{"compound": "intermetallic Ti₆NbMn₂", "space_group": "C2/m", "method": "r²SCAN", "L*": 80, "CIELAB red-green coordinate a*": 1, "yellowness (b*)": -1, "CIELAB chroma C*": 1}
{"compound": "ZrTiSbAs", "space_group": "P-3m1", "method": "r²SCAN", "L*": 75, "CIELAB red-green coordinate a*": 2, "yellowness (b*)": 0.00, "CIELAB chroma C*": 2}
{"compound": "zirconium rhodium palladium boride Zr₂Rh₄Pd₂B", "space_group": "I4/mmm", "method": "r²SCAN", "L*": 78, "CIELAB red-green coordinate a*": 1, "yellowness (b*)": -2, "CIELAB chroma C*": 3}
{"compound": "intermetallic RhInGa", "space_group": "P-62m", "method": "r²SCAN", "L*": 80, "CIELAB red-green coordinate a*": 3, "yellowness (b*)": 11, "CIELAB chroma C*": 11}
{"compound": "strontium platinum indium germanide Sr₂Pt₃InGe₄", "space_group": "P-4m2", "method": "r²SCAN", "L*": 75, "CIELAB red-green coordinate a*": -3, "yellowness (b*)": 1, "CIELAB chroma C*": 3}
{"compound": "intermetallic SrCuAl", "space_group": "P4/nmm", "method": "r²SCAN", "L*": 85, "CIELAB red-green coordinate a*": 0.00, "yellowness (b*)": 8, "CIELAB chroma C*": 8}
{"compound": "intermetallic Zn₁₅Ga", "space_group": "P-6m2", "method": "r²SCAN", "L*": 91, "CIELAB red-green coordinate a*": 0.00, "yellowness (b*)": -4, "CIELAB chroma C*": 4}
{"compound": "Ca3Cu2In4", "space_group": "C2/m", "method": "r²SCAN", "L*": 84, "CIELAB red-green coordinate a*": -2, "yellowness (b*)": 14, "CIELAB chroma C*": 15}
{"compound": "intermetallic Zr₂MoRh", "space_group": "Fm-3m", "method": "r²SCAN", "L*": 78, "CIELAB red-green coordinate a*": 7, "yellowness (b*)": -2, "CIELAB chroma C*": 7}
{"compound": "ThNi₂B₂C", "space_group": "I4/mmm", "method": "r²SCAN", "L*": 77, "CIELAB red-green coordinate a*": -3, "yellowness (b*)": 2, "CIELAB chroma C*": 4}
{"compound": "intermetallic Rh₂Bi₃", "space_group": "R-3c", "method": "r²SCAN", "L*": 79, "CIELAB red-green coordinate a*": 2, "yellowness (b*)": 1, "CIELAB chroma C*": 2}
{"compound": "intermetallic SrCa₃Zn₈", "space_group": "P3m1", "method": "r²SCAN", "L*": 86, "CIELAB red-green coordinate a*": 0.00, "yellowness (b*)": 0.00, "CIELAB chroma C*": 1}
{"compound": "intermetallic MgCu₂Al", "space_group": "Fm-3m", "method": "r²SCAN", "L*": 85, "CIELAB red-green coordinate a*": -1, "yellowness (b*)": -9, "CIELAB chroma C*": 9}
{"compound": "barium palladium germanide BaPdGe₃", "space_group": "Cmcm", "method": "r²SCAN", "L*": 78, "CIELAB red-green coordinate a*": 0.00, "yellowness (b*)": 2, "CIELAB chroma C*": 2}
{"compound": "Ba5In3Ga2Sn", "space_group": "P-6m2", "method": "r²SCAN", "L*": 77, "CIELAB red-green coordinate a*": 2, "yellowness (b*)": 2, "CIELAB chroma C*": 3}
{"compound": "intermetallic La₃Ni₂Sn₄", "space_group": "C2/m", "method": "r²SCAN", "L*": 75, "CIELAB red-green coordinate a*": 0.00, "yellowness (b*)": 3, "CIELAB chroma C*": 3}
{"compound": "Sc2MnIn", "space_group": "P4/mmm", "method": "r²SCAN", "L*": 73, "CIELAB red-green coordinate a*": -3, "yellowness (b*)": 3, "CIELAB chroma C*": 4}
{"compound": "LiNi2Sn", "space_group": "Fm-3m", "method": "r²SCAN", "L*": 75, "CIELAB red-green coordinate a*": 4, "yellowness (b*)": 11, "CIELAB chroma C*": 12}
{"compound": "Rh3GeB", "space_group": "P4/mbm", "method": "r²SCAN", "L*": 78, "CIELAB red-green coordinate a*": 1, "yellowness (b*)": 1, "CIELAB chroma C*": 2}
{"compound": "ruthenium rhodium gallium silicide RuRhGaSi", "space_group": "F-43m", "method": "r²SCAN", "L*": 73, "CIELAB red-green coordinate a*": 2, "yellowness (b*)": -4, "CIELAB chroma C*": 4}
{"compound": "intermetallic Ga₃Al₅", "space_group": "Cmmm", "method": "r²SCAN", "L*": 97, "CIELAB red-green coordinate a*": 0.00, "yellowness (b*)": 0.00, "CIELAB chroma C*": 0.00}
{"compound": "intermetallic MnCoRhZn", "space_group": "F-43m", "method": "r²SCAN", "L*": 80, "CIELAB red-green coordinate a*": 1, "yellowness (b*)": 3, "CIELAB chroma C*": 3}
{"compound": "Ti4GaC2P", "space_group": "P-6m2", "method": "r²SCAN", "L*": 75, "CIELAB red-green coordinate a*": 0.00, "yellowness (b*)": 1, "CIELAB chroma C*": 1}
{"compound": "ErNb6Sn5", "space_group": "R-3m", "method": "r²SCAN", "L*": 75, "CIELAB red-green coordinate a*": 1, "yellowness (b*)": 1, "CIELAB chroma C*": 2}
{"compound": "strontium iridium arsenide Sr₃Ir₂As₄", "space_group": "C2/m", "method": "r²SCAN", "L*": 71, "CIELAB red-green coordinate a*": 3, "yellowness (b*)": 4, "CIELAB chroma C*": 5}
{"compound": "Pd4Pt4Al", "space_group": "I4/mmm", "method": "r²SCAN", "L*": 87, "CIELAB red-green coordinate a*": 1, "yellowness (b*)": 4, "CIELAB chroma C*": 4}
{"compound": "intermetallic TcAl₆", "space_group": "Cmcm", "method": "r²SCAN", "L*": 79, "CIELAB red-green coordinate a*": 1, "yellowness (b*)": -1, "CIELAB chroma C*": 2}
{"compound": "lanthanum nitride La₂N", "space_group": "R-3m", "method": "r2SCAN+rVV10", "L*": 72, "CIELAB red-green coordinate a*": 6, "yellowness (b*)": 23, "CIELAB chroma C*": 23}
{"compound": "CsIr2Sb2", "space_group": "I4/mmm", "method": "r2SCAN+rVV10", "L*": 71, "CIELAB red-green coordinate a*": -5, "yellowness (b*)": 5, "CIELAB chroma C*": 7}
{"compound": "Hf2Pd2Al", "space_group": "P4/mbm", "method": "r²SCAN", "L*": 79, "CIELAB red-green coordinate a*": 3, "yellowness (b*)": 1, "CIELAB chroma C*": 3}
{"compound": "intermetallic Sr₂MgZn₇", "space_group": "P-4m2", "method": "r²SCAN", "L*": 88, "CIELAB red-green coordinate a*": -2, "yellowness (b*)": 14, "CIELAB chroma C*": 15}
{"compound": "SrIrPdAl5", "space_group": "Imm2", "method": "r²SCAN", "L*": 78, "CIELAB red-green coordinate a*": 5, "yellowness (b*)": 5, "CIELAB chroma C*": 7}